Calculated properties

Crystal, Space group, System, Functional, Remark, Result, measured
wolframite-type GaTaO4, P2/c, -, r2SCAN, -, density 8.22 g/cc; formation energy ΔE_cp relative to the most competing phases -15 meV/atom; E_coh 6.38 eV/atom, -
dimanganese trioxide (Mn2O3), "Pmma, #51", -, r2SCAN, -, magnetization M 0.00 μB per atom, -
hexacelsian (barium aluminosilicate), "P-3, #147", "substitutional Ga on the Si site (GaSi), 1 in 6", SevenNet-l3i5+D3(BJ) (machine-learned potential), -, substitutional energy 5.26 eV, -
PbTa2O6, P63/mcm, -, r2SCAN, -, density 8.40 g/cc; E_coh 6.71 eV/atom, -
6H-SiC, P63mc, -1.5% uniaxial strain along [0001], PBE0@PBE, -, theoretical band gap 3.49 eV, "unstrained SiC (α (mainly 6H), P63mc): band gap = 2.86 eV (298 K)"
Ca2H6Rh, "I4/mmm, #139", -, r2SCAN, -, density 3.59 g/cc; formation energy ΔE_cp relative to the most competing phases 9 meV/atom; E_coh 3.26 eV/atom; density of states at the Fermi level 0.07 per eV per atom, -
ZrHCl, R-3m, -, r2SCAN, -, density 4.48 g/cc; formation energy ΔE_cp relative to the most competing phases 55 meV/atom; E_coh 4.35 eV/atom; density of states at the Fermi level 0.28 per eV per atom, -
CsHg2, "Imma, #74", -, "r2SCAN, for the best-conducting or the mean polarisation", above a zero of ε1 at 1.75 eV that is too damped to count, E_pl of the lowest plasmon mode (best-conducting or average polarization) 6.22 eV, -